DFT results

DFT-r2SCAN predicts that LaCu₃ in Pnma has a Vzz at the La nucleus of -7.14 ×10²¹ V/m², a La-site field-gradient asymmetry parameter of 0.65, a La quadrupolar coupling constant CQ (absolute value) of 35.6 MHz and a highest NQR transition frequency for La of 7.29 MHz.
r2SCAN+rVV10 predicts that Ag4Br3Cl2 in C2/c has a Vzz at the Cl nucleus of 10.1 ×10²¹ V/m², a Cl-site field-gradient asymmetry parameter of 0.81, a Cl quadrupolar coupling constant CQ (absolute value) of 19.9 MHz and a highest NQR transition frequency for Cl of 11.0 MHz.
DFT-r2SCAN predicts that Pb₂UTeO₈ in P2₁/c has a Vzz at the Pb nucleus of -25.3 ×10²¹ V/m², a Pb-site field-gradient asymmetry parameter of 0.82, a Vzz at the U nucleus of 74.9 ×10²¹ V/m², a U-site field-gradient asymmetry parameter of 0.09, a Vzz at the Te nucleus of -10.3 ×10²¹ V/m² and a Te-site field-gradient asymmetry parameter of 0.35.
DFT-r2SCAN gives Ba2Pt4Sb3As in P-4m2 a Vzz at the Ba nucleus of 0.82 ×10²¹ V/m², a Ba-site field-gradient asymmetry parameter of 0.80, a Ba quadrupolar coupling constant CQ (absolute value) of 4.71 MHz, a highest NQR transition frequency for Ba of 2.59 MHz, a Vzz at the As nucleus of -11.0 ×10²¹ V/m² and an As-site field-gradient asymmetry parameter of 0.00.
r2SCAN+U gives Cu₂ZnTeO₆ in C2/c a Vzz at the Cu nucleus of -12.2 ×10²¹ V/m², a Cu-site field-gradient asymmetry parameter of 0.51, a Cu quadrupolar coupling constant CQ (absolute value) of 65.1 MHz, a highest NQR transition frequency for Cu of 33.9 MHz, a Vzz at the Zn nucleus of 7.41 ×10²¹ V/m² and a Zn-site field-gradient asymmetry parameter of 0.01.
r2SCAN+U gives BiMn₆O₈(PO₄) in F-43m a Vzz at the Bi nucleus of 0.00 ×10²¹ V/m², a Vzz at the Mn nucleus of 5.45 ×10²¹ V/m², a Mn-site field-gradient asymmetry parameter of 0.07, a Mn quadrupolar coupling constant CQ (absolute value) of 43.5 MHz, a highest NQR transition frequency for Mn of 13.0 MHz and a Vzz at the P nucleus of 0.00 ×10²¹ V/m².
DFT-r2SCAN gives Y₂Au₆In in C2/m a Vzz at the Y nucleus of -2.75 ×10²¹ V/m², an Y-site field-gradient asymmetry parameter of 0.23, a Vzz at the In nucleus of -2.55 ×10²¹ V/m², an In-site field-gradient asymmetry parameter of 0.82, an In quadrupolar coupling constant CQ (absolute value) of 47.6 MHz and a highest NQR transition frequency for In of 7.49 MHz.
DFT-r2SCAN gives CrPd5Cu4 in P4/mmm a Vzz at the Cr nucleus of 0.97 ×10²¹ V/m², a Cr-site field-gradient asymmetry parameter of 0.00, a Cr quadrupolar coupling constant CQ (absolute value) of 3.53 MHz and a highest NQR transition frequency for Cr of 1.77 MHz.
DFT-r2SCAN gives LiGaOS in Pmc2₁ a Vzz at the S nucleus of -9.45 ×10²¹ V/m², a S-site field-gradient asymmetry parameter of 0.56, a S quadrupolar coupling constant CQ (absolute value) of 15.9 MHz and a highest NQR transition frequency for S of 8.33 MHz.
DFT-r2SCAN predicts that Hf₄CuN₂ in Cmcm has a Vzz at the Cu nucleus of 3.36 ×10²¹ V/m², a Cu-site field-gradient asymmetry parameter of 0.69, a Cu quadrupolar coupling constant CQ (absolute value) of 17.9 MHz, a highest NQR transition frequency for Cu of 9.62 MHz, a Vzz at the N nucleus of 0.49 ×10²¹ V/m² and a N-site field-gradient asymmetry parameter of 0.93.
DFT-r2SCAN predicts that Sr(BF4)2 in C2/m has a Vzz at the Sr nucleus of -6.49 ×10²¹ V/m², a Sr-site field-gradient asymmetry parameter of 0.65, a Sr quadrupolar coupling constant CQ (absolute value) of 47.8 MHz, a highest NQR transition frequency for Sr of 7.70 MHz, a Vzz at the B nucleus of 0.085 ×10²¹ V/m² and a B-site field-gradient asymmetry parameter of 0.96.
DFT-r2SCAN predicts that Ca₃LaTl₄ in R-3m has a Vzz at the La nucleus of -2.05 ×10²¹ V/m², a La-site field-gradient asymmetry parameter of 0.00, a La quadrupolar coupling constant CQ (absolute value) of 10.2 MHz and a highest NQR transition frequency for La of 2.19 MHz.
r2SCAN+rVV10 gives Sr₆Bi₂PN in P2₁/c a Vzz at the N nucleus of -0.27 ×10²¹ V/m², a N-site field-gradient asymmetry parameter of 0.88, a N quadrupolar coupling constant CQ (absolute value) of 0.133 MHz and a highest NQR transition frequency for N of 0.128 MHz.
DFT-r2SCAN predicts that Sr₂Cu₅Ge₃ in Ibam has a Vzz at the Sr nucleus of 1.75 ×10²¹ V/m², a Sr-site field-gradient asymmetry parameter of 0.69, a Sr quadrupolar coupling constant CQ (absolute value) of 12.9 MHz and a highest NQR transition frequency for Sr of 2.06 MHz.
r2SCAN+rVV10 gives Rb₆SeI₂Br₂ in C2/m a Vzz at the Br nucleus of 1.05 ×10²¹ V/m², a Br-site field-gradient asymmetry parameter of 0.05, a Br quadrupolar coupling constant CQ (absolute value) of 7.87 MHz and a highest NQR transition frequency for Br of 3.94 MHz.
r2SCAN+rVV10 predicts that Y₆NiBi₂ in P-62m has a Vzz at the Ni nucleus of 6.45 ×10²¹ V/m², a Ni-site field-gradient asymmetry parameter of 0.00, a Ni quadrupolar coupling constant CQ (absolute value) of 25.3 MHz, a highest NQR transition frequency for Ni of 12.6 MHz, a Vzz at the Bi nucleus of -9.23 ×10²¹ V/m² and a Bi-site field-gradient asymmetry parameter of 0.00.
DFT-r2SCAN predicts that YAlGe in Cmcm has a Vzz at the Ge nucleus of 6.31 ×10²¹ V/m², a Ge-site field-gradient asymmetry parameter of 0.48, a Ge quadrupolar coupling constant CQ (absolute value) of 29.9 MHz and a highest NQR transition frequency for Ge of 4.89 MHz.
DFT-r2SCAN gives Ca₃Pt₄Cd₈ in Fm-3m a Vzz at the Ca nucleus of 0.43 ×10²¹ V/m², a Ca-site field-gradient asymmetry parameter of 0.00, a Ca quadrupolar coupling constant CQ (absolute value) of 0.424 MHz and a highest NQR transition frequency for Ca of 0.091 MHz.
DFT-r2SCAN gives SrInGaF6 in P312 a Vzz at the F nucleus of 8.56 ×10²¹ V/m² and a F-site field-gradient asymmetry parameter of 0.24.
r2SCAN+rVV10 predicts that TlNbOCl4 in C2 has a Vzz at the Tl nucleus of -2.46 ×10²¹ V/m², a Tl-site field-gradient asymmetry parameter of 0.77, a Vzz at the Nb nucleus of -12.5 ×10²¹ V/m², a Nb-site field-gradient asymmetry parameter of 0.14, a Nb quadrupolar coupling constant CQ (absolute value) of 96.4 MHz and a highest NQR transition frequency for Nb of 16.0 MHz.
DFT-r2SCAN predicts that Zr4PtSi in P4/mcc has a Vzz at the Zr nucleus of 6.02 ×10²¹ V/m², a Zr-site field-gradient asymmetry parameter of 0.55, a Zr quadrupolar coupling constant CQ (absolute value) of 25.6 MHz, a highest NQR transition frequency for Zr of 7.29 MHz, a Vzz at the Si nucleus of 4.70 ×10²¹ V/m² and a Si-site field-gradient asymmetry parameter of 0.00.
DFT-r2SCAN gives Ca₂La₃Pt₂ in C2/m a Vzz at the Ca nucleus of 2.78 ×10²¹ V/m², a Ca-site field-gradient asymmetry parameter of 0.07, a Ca quadrupolar coupling constant CQ (absolute value) of 2.74 MHz and a highest NQR transition frequency for Ca of 0.587 MHz.
DFT-r2SCAN gives Rh₂PtInB in P4/mmm a Vzz at the Rh nucleus of 2.93 ×10²¹ V/m², a Vzz at the In nucleus of -1.97 ×10²¹ V/m², an In-site field-gradient asymmetry parameter of 0.00, an In quadrupolar coupling constant CQ (absolute value) of 36.8 MHz and a highest NQR transition frequency for In of 6.14 MHz.
r2SCAN+rVV10 gives K₂SnI₄ in Cmmm a Vzz at the K nucleus of -0.66 ×10²¹ V/m², a K-site field-gradient asymmetry parameter of 0.25, a K quadrupolar coupling constant CQ (absolute value) of 0.969 MHz, a highest NQR transition frequency for K of 0.490 MHz, a Vzz at the Sn nucleus of 1.19 ×10²¹ V/m² and a Sn-site field-gradient asymmetry parameter of 0.74.